{"compound": "Rb3PdH3", "space_group": "P4/mbm", "method": "HSE", "cell volume V (14 atoms) [Å³]": 345.4}
{"compound": "FeGeF8", "space_group": "C2/m", "method": "r2SCAN+U", "cell volume V (Z = 2) [Å³]": 267.4}
{"compound": "HfTiPd4", "space_group": "P4_2/mmc", "method": "PET-OMat-S (machine-learned potential)", "cell volume V [Å³]": 392.6, "number of formula units Z": 4}
{"compound": "In3GaN3Sb", "space_group": "Pmm2", "method": "MACE-MPA-0 (machine-learned potential)", "cell volume V (8 atoms) [Å³]": 144.4}
{"compound": "Y2NiMnO6", "space_group": "C2/m", "method": "r2SCAN+U", "cell volume V [Å³]": 217.6, "number of atoms in the cell": 20}
{"compound": "Ga3AlO3", "space_group": "C2/m", "method": "r²SCAN", "cell volume V (Z = 20) [Å³]": 1747}
{"compound": "Al4B6O15", "space_group": "R3", "method": "r2SCAN+rVV10", "cell volume V (hexagonal axes, Z = 3) [Å³]": 726.0}
{"compound": "InGaTe2", "space_group": "P3m1", "method": "DFT-LDA", "cell volume V [Å³]": 253.9, "number of formula units Z": 2}
{"compound": "Li3Ga5N6", "space_group": "Cm", "method": "HSEsol", "cell volume V [Å³]": 572.3, "number of atoms in the cell": 56}
{"compound": "CdHg3Te4", "space_group": "I-42m", "method": "vdW-DF3-opt1", "cell volume V [Å³]": 562.8, "number of atoms in the cell": 16}
{"compound": "Mg2Zn4SeS4Te", "space_group": "P3", "method": "PET-MAD-S 1.6 (machine-learned potential)", "cell volume V [Å³]": 270.3, "number of atoms in the cell": 12}
{"compound": "Bi2OSeCl2", "space_group": "Cm", "method": "HSE06+D3(BJ)", "cell volume V (12 atoms) [Å³]": 286.2}
{"compound": "Ca6HfO8", "space_group": "Fm-3m", "method": "r²SCAN", "cell volume V [Å³]": 865.3, "number of atoms in the cell": 60}
{"compound": "Hg5Zn3S4Se4", "space_group": "Cm", "method": "r²SCAN", "cell volume V [Å³]": 805.1, "number of formula units Z": 2}
{"compound": "CuGa2Te4", "space_group": "C2", "method": "GGA-PBEsol", "cell volume V [Å³]": 391.3, "number of atoms in the cell": 14}
{"compound": "InAl3O6", "space_group": "P4_2/mcm", "method": "r²SCAN", "cell volume V [Å³]": 203.0, "number of formula units Z": 2, "volume per atom [Å³]": 10.15}
{"compound": "ZrMoCN", "space_group": "R3m", "method": "SevenNet-0 (machine-learned potential)", "cell volume V (hexagonal axes) [Å³]": 135.0, "number of formula units Z": 3, "volume per atom [Å³]": 11.25}
{"compound": "CsTbCdTe3", "space_group": "Cmcm", "method": "r²SCAN", "cell volume V [Å³]": 923.0, "number of atoms in the cell": 24, "volume per atom [Å³]": 38.46}
{"compound": "Co4Si", "space_group": "I4/m", "method": "r²SCAN", "cell volume V (Z = 2) [Å³]": 108.2, "volume per atom [Å³]": 10.82}
{"compound": "Sc4S3O5", "space_group": "Cm", "method": "r²SCAN", "cell volume V [Å³]": 388.6, "number of formula units Z": 2}
{"compound": "Co2ZrGe2", "space_group": "I4/mmm", "method": "GGA-PBEsol", "cell volume V (10 atoms) [Å³]": 141.7}
{"compound": "SrMgHfPt2", "space_group": "F222", "method": "MACE-MPA-0 (machine-learned potential)", "cell volume V (20 atoms) [Å³]": 460.9}
{"compound": "Ta3TiVN5", "space_group": "P3m1", "method": "GGA-PBEsol", "cell volume V (10 atoms) [Å³]": 100.0}
{"compound": "Cs2BaCaZnSe4", "space_group": "Cm", "method": "GGA-PBEsol", "cell volume V [Å³]": 629.6, "number of atoms in the cell": 18}